Calculated properties

According to r2SCAN+rVV10, monoclinic Rb3LaSc2Se6 in C2/m has an EFG tensor eigenvalue Vzz for La of 6.19 ×10²¹ V/m², a La quadrupolar asymmetry parameter ηQ of 0.08, a magnitude of the La quadrupole coupling constant of 30.8 MHz, a frequency of the uppermost La NQR line of 6.60 MHz, an EFG tensor eigenvalue Vzz for Sc of 0.31 ×10²¹ V/m² and a Sc quadrupolar asymmetry parameter ηQ of 0.27.
At the r2SCAN level, tetragonal Ba2Rh4Sn3Bi in P-4m2 shows an EFG tensor eigenvalue Vzz for Ba of -1.51 ×10²¹ V/m², a Ba quadrupolar asymmetry parameter ηQ of 0.64, a magnitude of the Ba quadrupole coupling constant of 8.60 MHz, a frequency of the uppermost Ba NQR line of 4.59 MHz, an EFG tensor eigenvalue Vzz for Bi of -37.3 ×10²¹ V/m² and a Bi quadrupolar asymmetry parameter ηQ of 0.00.
According to r2SCAN+rVV10, monoclinic KAgZrTe3 in P21/m has an EFG tensor eigenvalue Vzz for Zr of -4.18 ×10²¹ V/m², a Zr quadrupolar asymmetry parameter ηQ of 0.21, a magnitude of the Zr quadrupole coupling constant of 17.8 MHz and a frequency of the uppermost Zr NQR line of 5.29 MHz.
At the r2SCAN level, rhombohedral LiTl2Rh3F12 in R-3m shows an EFG tensor eigenvalue Vzz for Li of 0.02 ×10²¹ V/m², a Li quadrupolar asymmetry parameter ηQ of 0.00, a magnitude of the Li quadrupole coupling constant of 0.020 MHz, a frequency of the uppermost Li NQR line of 0.010 MHz, an EFG tensor eigenvalue Vzz for Tl of 2.35 ×10²¹ V/m² and a Tl quadrupolar asymmetry parameter ηQ of 0.00.
At the r2SCAN level, orthorhombic SrBi2Ta2O9 (strontium bismuth tantalate) in Aea2 shows an EFG tensor eigenvalue Vzz for Sr of -0.48 ×10²¹ V/m², a Sr quadrupolar asymmetry parameter ηQ of 0.72, a magnitude of the Sr quadrupole coupling constant of 3.51 MHz, a frequency of the uppermost Sr NQR line of 0.559 MHz, an EFG tensor eigenvalue Vzz for Bi of -52.9 ×10²¹ V/m² and a Bi quadrupolar asymmetry parameter ηQ of 0.28.
At the r2SCAN+rVV10 level, orthorhombic FrAg4Cl7 in Immm shows an EFG tensor eigenvalue Vzz for Fr of -6.19 ×10²¹ V/m² and a Fr quadrupolar asymmetry parameter ηQ of 0.50.
At the r2SCAN level, CuMnCr4S8 in F-43m shows an EFG tensor eigenvalue Vzz for Cu of 0.00 ×10²¹ V/m², an EFG tensor eigenvalue Vzz for Mn of 0.00 ×10²¹ V/m², an EFG tensor eigenvalue Vzz for Cr of -0.79 ×10²¹ V/m², a Cr quadrupolar asymmetry parameter ηQ of 0.00, a magnitude of the Cr quadrupole coupling constant of 2.85 MHz and a frequency of the uppermost Cr NQR line of 1.43 MHz.
According to r2SCAN+rVV10, C6H5AlO6P2 in P21/c has an EFG tensor eigenvalue Vzz for Al of -1.00 ×10²¹ V/m², an Al quadrupolar asymmetry parameter ηQ of 0.39, a magnitude of the Al quadrupole coupling constant of 3.56 MHz and a frequency of the uppermost Al NQR line of 1.04 MHz.